{"compound": "CsPbH3 (cesium lead hydride)", "space_group": "R3m", "method": "HSE06 with spin-orbit coupling", "HSE06 spin-splitting energy ΔE at the CBM [meV]": 719, "HSE06 k-linear spin-splitting coefficient at the CBM [eV Å]": 2.80, "HSE06 Rashba fraction of the CBM spin texture [%]": 100, "proportion of conduction band edge spin polarization along one axis, HSE06 hybrid functional [%]": 50, "HSE06 overall share of conduction-band-edge spins along a single axis [%]": 50, "valley splitting Δ_v of the valence band edge at the HSE06 level [meV]": 0.000}